DFT results

hexagonal CdTe | vdW-DF-cx | unit-cell volume 137.3 Å³ | number of formula units Z 2
CaAgGe in P-62m | vdW-DF-C09 | unit-cell volume (Z = 3) 187.7 Å³